DFT results

rutile TiO₂, vacant O site by HSE (remark: sensitive to the host's soft mode) → transition level above valence band (+2/+1) 3.02 eV, transition level below conduction band (+2/+1) 0.37 eV, transition level above valence band (+1/0) 3.17 eV, transition level below conduction band (+1/0) 0.22 eV